scheelite-type SrWO4 by r2SCANh, of the electrons alone, at long wavelengths -> Δn 0.008, refractive index (RI) 1.800 [experiment: refractive index = 1.8618 (at 589 nm, in the basal plane)]
CeZr6O14 (space group Pmm2, No. 25) by r2SCANh, of the electrons alone, at long wavelengths -> Δn 0.094, refractive index (RI) 2.241
LaNbO4 (space group I41/a) by r2SCAN, of the electrons alone, at long wavelengths -> Δn 0.049, refractive index (RI) 2.081 [experiment: LaNbO4 (fergusonite, C2/c): refractive index = 2.187 (single crystal, greatest principal value)]